We ran DFT (PBEsol) on Cd2Zn2SeS3 in C2 and found that its transverse speed of sound in a polycrystal is 2.206 km/s and its elastic Debye temperature is 261.1 K.
When Ni3CuAl2 in Cmmm is calculated with r2SCAN meta-GGA, the plasma frequency is 4.48 eV, the rms Fermi velocity is 4.67 ×10⁵ m/s, the resistivity times mean free path is 12.3 ×10⁻¹⁶ Ω m², the lowest plasma frequency is 3.31 eV, the highest plasma frequency is 5.48 eV and the resistivity times mean free path along best axis is 8.30 ×10⁻¹⁶ Ω m².
We ran r2SCAN meta-GGA on NbRh5Zn2 in I4/mmm and found that its plasma frequency is 3.94 eV, its rms Fermi velocity is 3.89 ×10⁵ m/s, its resistivity times mean free path is 13.6 ×10⁻¹⁶ Ω m², its lowest plasma frequency is 3.65 eV, its highest plasma frequency is 4.08 eV and its resistivity times mean free path along best axis is 13.3 ×10⁻¹⁶ Ω m².
We ran HSE06 + spin-orbit coupling on the interface of Mg0.25Zn0.75Se with ZnS0.375Se0.375Te0.25, pseudomorphic on GaAs(001) and found that its electron barrier from the first layer into the second is 0.047 eV, its hole barrier from the first layer into the second is -0.481 eV, its calculated first layer's gap is 2.543 eV and its calculated second layer's gap is 2.109 eV.
When stannic sulfide in Fd-3m, no. 227 is calculated with r2SCAN meta-GGA, the specific heat at 300 K is 0.375 J/(g K).
We ran r2SCAN meta-GGA on Sr8Ga2Ge in C2/m, no. 12 and found that its plasma frequency is 1.38 eV, its rms Fermi velocity is 2.60 ×10⁵ m/s, its resistivity times mean free path is 73.1 ×10⁻¹⁶ Ω m², its lowest plasma frequency is 1.25 eV, its highest plasma frequency is 1.56 eV and its resistivity times mean free path along best axis is 60.6 ×10⁻¹⁶ Ω m².
When ZrTa5 in Cmmm, no. 65 is calculated with r2SCAN meta-GGA, the width of hyperbolic range is 0.00 eV and the mean interband ε2 from 800 to 2500 nm is 34.
We ran r2SCAN meta-GGA on Ti2GaN MAX phase and found that its width of the hyperbolic range of photon energy is 0.00 eV, its chroma C* is 4, its lightness L* is 79, its redness a* is -4, its yellowness b* is 2 and its least plasma energy over polarisations is 3.61 eV.
We ran HSE06 hybrid DFT on C26H36B10O8 in P-1, no. 2 and found that its calculated band gap is 4.44 eV.
We ran MACE-MPA-0 (machine-learned potential) on TiSn3S8 in R-3m (+2% biaxial strain in the (11-20) plane, other dimensions held) and found that its energy relative to the unstrained cell is 5.905 meV/atom and its mean in-plane stress, positive in tension is 1.893 GPa.
We ran r2SCAN meta-GGA on ZrCrAl6 in P4/mmm and found that its site moments (Cr) is 2.83 μB.
We ran r2SCAN+rVV10 on Tl4PbI6 in Pbam, no. 55 and found that its distance to the next valence band is 0.00 eV.